DFT results

We ran r2SCAN meta-GGA on monoclinic CaFeGeO₅ [No. 15] and found that its total spin moment is 0.00 μB/formula unit. We ran r2SCAN+rVV10 on orthorhombic Cs₂IrO₃ [No. 71] (remark: the magnetic order is undecided) and found that its net moment is 1.63 μB/formula unit. When hexagonal YF₃ [No. 194] is calculated with r2SCAN meta-GGA, the magnetic moment is 0.00 μB/formula unit. When tetragonal Pd₃CuZn₂ [No. 123] is calculated with r2SCAN meta-GGA, the magnetic moment per formula unit is 0.00 μB. We ran r2SCAN meta-GGA on α-Mg₂C₃ and found that its net moment is 0.00 μB/formula unit. We ran r2SCAN+rVV10 on triclinic C₄H₂₄Cl₂N₈NiO₈Se₄ [No. 2] (remark: another spin order may be lower) and found that its total magnetic moment is 2.00 μB/formula unit. We ran r2SCAN meta-GGA on NaBaAgSiTe4 [I-4] and found that its total magnetic moment is 0.00 μB per formula unit. When rhombohedral TiPS₃ [No. 148] is calculated with HSE03 (remark: doubtful; another spin order may be lower), the total magnetic moment is 1.44 μB per formula unit. We ran r2SCAN+U+rVV10 on monoclinic WOCl₂ [No. 12] (remark: the magnetic order is undecided) and found that its net moment is 0.00 μB/formula unit. We ran r2SCAN+rVV10 on rhombohedral Sr₃Zn₂As₂Se₂ [No. 166] and found that its total magnetic moment is 0.00 μB per formula unit. When tetragonal BeIn₂S₄ [No. 82] is calculated with HSE06 hybrid DFT, the net magnetic moment per f.u. is 0.00 μB. When trigonal SrAg₂GeS₄ [No. 154] is calculated with HSE06+D3, the magnetic moment is 0.00 μB per formula unit. We ran r2SCAN meta-GGA on Cu6SnSb [P-6m2] and found that its total magnetic moment is 0.00 μB per formula unit. When orthorhombic NaCa₄(BO₃)₃ [No. 40] is calculated with r2SCAN meta-GGA, the net moment is 0.00 μB/formula unit. When hexagonal KNaFe₄O₇ [No. 186] is calculated with r2SCAN meta-GGA, the total spin moment per formula unit is 0.00 μB. When Sn2GeSi [P4/nmm] is calculated with r2SCAN meta-GGA, the total spin moment is 0.00 μB per formula unit.